Computed values

Compound  Symmetry  Theory  Result
cubic CaPtSi  P2_13, #198  r²SCAN  single-crystal elastic constant C11 109 GPa; single-crystal elastic constant C12 83.2 GPa; single-crystal elastic constant C44 34.5 GPa
GdMnSi  P4/nmm  r²SCAN  single-crystal elastic constant C11 158 GPa; single-crystal elastic constant C12 36.3 GPa; single-crystal elastic constant C13 47.2 GPa; single-crystal elastic constant C33 139 GPa; single-crystal elastic constant C44 58.2 GPa; single-crystal elastic constant C66 77.2 GPa
orthorhombic In2VO5  Pna2_1, #33  PBEsol+U  single-crystal elastic constant C44 80.5 GPa; single-crystal elastic constant C55 78.8 GPa; single-crystal elastic constant C66 76.5 GPa
monoclinic KCr5S8  C2/m, #12  r²SCAN  single-crystal elastic constant C46 9.9 GPa
tetragonal Y2MgCu3Ge4  P-4m2, #115  r²SCAN  single-crystal elastic constant C11 142 GPa; single-crystal elastic constant C12 77.6 GPa; single-crystal elastic constant C13 63.2 GPa; single-crystal elastic constant C33 168 GPa; single-crystal elastic constant C66 54.4 GPa
monoclinic RbVP2S7  C2, #5  r2SCAN+rVV10 and HSE06  single-crystal elastic constant C44 6.1 GPa; single-crystal elastic constant C55 10.0 GPa; single-crystal elastic constant C66 21.3 GPa; single-crystal elastic constant C15 3.5 GPa; single-crystal elastic constant C25 -3.5 GPa; single-crystal elastic constant C35 0.3 GPa
monoclinic Pd5Si2  C2/c, #15  r²SCAN  single-crystal elastic constant C11 239 GPa; single-crystal elastic constant C12 150 GPa; single-crystal elastic constant C13 117 GPa; single-crystal elastic constant C22 204 GPa; single-crystal elastic constant C23 173 GPa; single-crystal elastic constant C33 197 GPa
triclinic ordered TiGe0.25Si1.75  P-1, #2  r²SCAN  single-crystal elastic constant C44 106 GPa; single-crystal elastic constant C55 137 GPa; single-crystal elastic constant C66 125 GPa; single-crystal elastic constant C14 -10.3 GPa; single-crystal elastic constant C15 0.1 GPa; single-crystal elastic constant C16 0.0 GPa
tetragonal BaAu2ZnIn  I-4m2, #119  r²SCAN  single-crystal elastic constant C11 75.2 GPa; single-crystal elastic constant C12 50.7 GPa; single-crystal elastic constant C13 56.4 GPa; single-crystal elastic constant C33 79.6 GPa; single-crystal elastic constant C44 24.5 GPa; single-crystal elastic constant C66 6.8 GPa
CuRhTe4  P2/m  r2SCAN+rVV10  single-crystal elastic constant C11 63.8 GPa; single-crystal elastic constant C12 31.5 GPa; single-crystal elastic constant C13 12.5 GPa; single-crystal elastic constant C22 134 GPa; single-crystal elastic constant C23 24.6 GPa; single-crystal elastic constant C33 72.8 GPa
monoclinic KInP  C2/m, #12  r2SCAN+rVV10  single-crystal elastic constant C44 1.0 GPa; single-crystal elastic constant C55 18.4 GPa; single-crystal elastic constant C66 18.6 GPa; single-crystal elastic constant C15 0.9 GPa; single-crystal elastic constant C25 -3.2 GPa; single-crystal elastic constant C35 0.0 GPa
monoclinic Mg2ZrO4  C2/m, #12  r²SCAN  single-crystal elastic constant C44 75.0 GPa; single-crystal elastic constant C55 82.6 GPa; single-crystal elastic constant C66 52.3 GPa; single-crystal elastic constant C15 12.1 GPa; single-crystal elastic constant C25 3.2 GPa; single-crystal elastic constant C35 17.7 GPa